CuTlO (space group No. 67) was studied in SevenNet-0 (machine-learned potential) (remark: doubtful: it relaxed to a cell whose proportions differ from the given one's by over 8%), where its unit cell volume (Z = 4) equals 240.8 Å³.

Te-I was studied in MACE-MPA-0 (machine-learned potential) (remark: doubtful: it relaxed to a cell whose proportions differ from the given one's by over 8%), where its cell volume V equals 97.89 Å³ and its number of atoms in the cell equals 3.

Within GGA-PBEsol, Ru2TiSb (space group No. 123) is found to have a conventional cell volume of 60.98 Å³ and a number of formula units Z of 1.

Within GGA-PBE, NiV4Zr9 (space group No. 194) is found to have a cell volume (28 atoms) of 547.1 Å³ and a volume per atom of 19.54 Å³.

Within AM05, InGa3As2P2 (space group Amm2) is found to have a unit cell volume of 371.1 Å³, a number of formula units Z of 2 and a volume per atom of 23.19 Å³.

MnCrNb2P2 (space group No. 31) was studied in GGA-PBEsol, where its unit-cell volume equals 156.3 Å³ and its number of atoms in the cell equals 12.

Within HSE, yavapaiite-type BaGeP2O8 (space group C2/m) is found to have a volume of the unit cell (Z = 2) of 316.2 Å³.

Within AM05, MgZnIn4O8 (space group F-43m) is found to have a volume of the unit cell of 731.8 Å³ and a number of atoms in the cell of 56.

W4ZrO12 (space group No. 139) was studied in r²SCAN+U, where its cell volume equals 431.8 Å³, its number of atoms in the cell equals 34 and its volume per atom equals 12.70 Å³.

ZrGaTl2 (space group I4/mmm) was studied in r²SCAN, where its conventional cell volume equals 175.3 Å³, its number of formula units Z equals 2 and its volume per atom equals 21.91 Å³.

Within GGA-PBEsol, Cd6Te5Se (space group No. 8) is found to have a unit cell volume (24 atoms) of 794.5 Å³ and a volume per atom of 33.10 Å³.

GaNiCuBa (space group No. 160) was studied in HSE, where its cell volume (hexagonal axes) equals 269.4 Å³, its number of formula units Z equals 3 and its volume per atom equals 22.45 Å³.

Cd2TlBO3BrCl (space group No. 146) was studied in r²SCAN, where its volume of the unit cell (hexagonal axes) equals 691.8 Å³ and its number of formula units Z equals 3.

Within PET-OMat-S (machine-learned potential), Au5Sn (space group R32) is found to have a volume of the conventional unit cell (hexagonal axes, Z = 3) of 340.1 Å³.

antifluorite Be2C was studied in AM05, where its conventional cell volume equals 80.28 Å³ and its number of formula units Z equals 4.

YInH6O6 (space group P-6) was studied in MACE-MPA-0 (machine-learned potential), where its unit cell volume equals 129.4 Å³, its number of formula units Z equals 1 and its volume per atom equals 9.243 Å³.